Computed values

monoclinic Ba₆AgAu₃ [P2₁/m] | DFT-r2SCAN | mean Bader basin volume (Ba): 37.0 Å³ | mean Bader basin volume (Ag): 51.1 Å³ | mean Bader basin volume (Au): 50.3 Å³
P6₃/mmc Ti(0001) deposited on I4/mmm Ba₄Sb₂O(001) | r2SCAN+rVV10 | shortest distance across: 2.82 Å | interface dipole: 2.22 eV
trigonal RhSi₄ [P3₁21] | DFT-r2SCAN | mean Bader basin volume (Rh): 18.5 Å³ | mean Bader basin volume (Si): 14.4 Å³
K2MgH4 [I4/mmm], H vacancy, site 4e at 0 0 0.15 | r2SCAN with HSE06 band edges | transition level above valence band (+1/0): 2.70 eV | transition level below conduction band (+1/0): 1.82 eV | transition level above valence band (0/-1): 4.16 eV | transition level below conduction band (0/-1): 0.35 eV
monoclinic Na₂SmSbS₄ [P2/m] | DFT-r2SCAN (remark: 4f levels left out) | energy above hull: 30 meV/atom | density: 3.98 g/cm³ | formation energy with spin-orbit coupling: -1.423 eV/atom
monoclinic CsScP₂Se₇ [C2] | r2SCAN+rVV10 shifted to the HSE06 gap | theoretical onset above band gap: 0.25 eV | onset of direct absorption at 10 per μm: 2.78 eV | direct absorption at 589 nm: 0.00 per μm | efficiency of an ideal solar cell 0.5 μm thick by direct absorption: 13.6 %
tetragonal LaFeSn₃ [I4mm], Ni_Fe, 1 in 5 | DFT-r2SCAN | density of states within about 0.4 eV of the Fermi level: 0.515 states/eV per atom
orthorhombic Tl₅Nb₂S₄Br₉ [Immm] | r2SCAN+rVV10 | shear modulus: 10 GPa | Young's modulus: 25 GPa